{"formula": "Nb2Si2P5", "sg": "R3m", "xc": "r2SCAN+D4", "density [g/cm³]": 3.96, "energy above competing phases [meV/atom]": 47, "states at Fermi level [per eV per atom]": 0.37}